First-principles data

Calculations on rhombohedral La2Rh3Al (R-3m) with MACE-MPA-0 (machine-learned potential) yield a lowest optical phonon at the zone centre (negative if imaginary) of 71.15 cm⁻¹.